Computed values

Calculations on GaMg2N4V (Pmn21, No. 31) with DFT (r2SCAN) yield an energy above hull (E_hull) of 31 meV per atom, a cohesive energy per atom of 4.76 eV atom⁻¹ and a volumetric mass density of 3.95 g/cm^3. With MS-B86bl, we obtain for MoNbS6W (P3m1, No. 156) an electronic density of states near the Fermi level (within about 0.2 eV) of 0.285 states/eV per atom. Calculations on C5MoNbW3 (P3m1, No. 156) with DFT-LDA (remark: doubtful: it includes the strain energy of another functional's geometry) yield an E_f of -0.24 eV atom⁻¹. Calculations on C on O's site next to La on Hf's site in monoclinic HfO2 (P21/c) with hybrid DFT (HSE06) yield an Eb (C(O)[+4] + La(Hf)[-1] → (C(O)–La(Hf))[+3], positive means attraction) of 1.76 eV, an Eb (C(O)[+3] + La(Hf)[-1] → (C(O)–La(Hf))[+2], positive means attraction) of 1.34 eV, an Eb (C(O)[+1] + La(Hf)[-1] → (C(O)–La(Hf))[0], positive means attraction) of 0.96 eV, an Eb (C(O)[0] + La(Hf)[-1] → (C(O)–La(Hf))[-1], positive means attraction) of 0.81 eV, an Eb (C(O)[-1] + La(Hf)[-1] → (C(O)–La(Hf))[-2], positive means attraction) of -0.01 eV and an Eb (C(O)[-2] + La(Hf)[-1] → (C(O)–La(Hf))[-3], positive means attraction) of -0.91 eV. Calculations on HfNTa (P3m1, No. 156) with PET-OMat-S (machine-learned potential) (remark: without LO-TO splitting) yield a highest Γ-point phonon frequency of 519 cm⁻¹. With DFT (r2SCAN), we obtain for Ni9TiZn2 (P4/mmm, No. 123) a number of 3d electrons per titanium atom in filled states of 3.0, a normalized first moment of the occupied Ti 3d projected density of states about EF of -2.71 eV, a number of 3d electrons per nickel atom in filled states of 8.9, a normalized first moment of the occupied Ni 3d projected density of states about EF of -1.97 eV, a number of 3d electrons per zinc atom in filled states of 10 and a normalized first moment of the occupied Zn 3d projected density of states about EF of -7.21 eV. Calculations on cubic MgS(100) with a hexagonal Nb2GaC(0001) overlayer with r²SCAN+rVV10 yield a shortest film–substrate distance of 2.65 Å and an interfacial dipole of 2.70 eV. With DFT (r2SCAN), we obtain for CuNiSe2 (P-1, No. 2) an electric field gradient Vzz at Cu of 2.95 ×10²¹ V/m², a copper electric field gradient (EFG) asymmetry parameter of 0.79, a Cu NQCC (absolute value) of 15.7 MHz, a position of the highest-frequency peak in the copper NQR spectrum of 8.64 MHz, an electric field gradient Vzz at Ni of -2.78 ×10²¹ V/m² and a nickel electric field gradient (EFG) asymmetry parameter of 0.97.